Simulation summary

When SiTe (space group Cmc2$_1$, no. 36) is calculated with r2SCAN+SOC (remark: The undoped crystal's own electrons and holes change the coefficient by 10 μV/K or more up to 10¹⁸ per cm³ at 600 K and up to 10¹⁹ at 900 K, and the second set's often at heavier doping and lower temperature too. Those values, of which some even have their sign reversed, hang on the gap, and on giving electrons and holes the same relaxation time. r2SCAN usually makes a gap too narrow. HSE06 gives these bands a gap of 0.91 eV), the intrinsic electrical conductivity in the a direction divided by the relaxation time at room temperature is 1.4e-05 ×10¹⁸ per Ω m s, the intrinsic electrical conductivity in the a direction divided by the relaxation time at 600 K is 0.017 ×10¹⁸ per Ω m s, the intrinsic electrical conductivity in the a direction divided by the relaxation time at 900 K is 0.22 ×10¹⁸ per Ω m s, the relaxation-time-normalized electrical conductivity of the undoped crystal parallel to the b axis at room temperature is 1.8e-05 ×10¹⁸ per Ω m s, the relaxation-time-normalized electrical conductivity of the undoped crystal parallel to the b axis at 600 K is 0.019 ×10¹⁸ per Ω m s and the relaxation-time-normalized electrical conductivity of the undoped crystal parallel to the b axis at 900 K is 0.22 ×10¹⁸ per Ω m s.
When HoP$_5$ (space group P2$_1$/m, no. 11) is calculated with r2SCAN+SOC (remark: The undoped crystal's own electrons and holes change the coefficient by 10 μV/K or more up to 10¹⁹ per cm³ at 600 K and up to 10²⁰ at 900 K, and the second set's often at heavier doping and lower temperature too. Those values, of which some even have their sign reversed, hang on the gap, and on giving electrons and holes the same relaxation time. r2SCAN usually makes a gap too narrow. In the DFT code and without spin-orbit coupling, HSE06 gives these bands a gap of 0.67 eV), the intrinsic σ/τ at room temperature is 0.0039 ×10¹⁸ per Ω m s, the intrinsic σ/τ at 600 K is 0.21 ×10¹⁸ per Ω m s and the intrinsic σ/τ at 900 K is 1.0 ×10¹⁸ per Ω m s.
When SbSiSe$_3$ (space group R$\bar{3}$, no. 148) is calculated with HSE06+SOC, the intrinsic electrical conductivity in the a direction divided by the relaxation time at 600 K is 0.00075 ×10¹⁸ per Ω m s, the intrinsic electrical conductivity in the a direction divided by the relaxation time at 900 K is 0.023 ×10¹⁸ per Ω m s, the intrinsic electrical conductivity in the c direction divided by the relaxation time at 600 K is 0.00051 ×10¹⁸ per Ω m s and the intrinsic electrical conductivity in the c direction divided by the relaxation time at 900 K is 0.016 ×10¹⁸ per Ω m s.
We ran HSE06+SOC on chalcopyrite CdSnP$_2$ (space group I$\bar{4}$2d, no. 122) and found that its intrinsic electrical conductivity in the a direction divided by the relaxation time at 900 K is 0.0020 ×10¹⁸ per Ω m s and its intrinsic electrical conductivity in the c direction divided by the relaxation time at 900 K is 0.0021 ×10¹⁸ per Ω m s.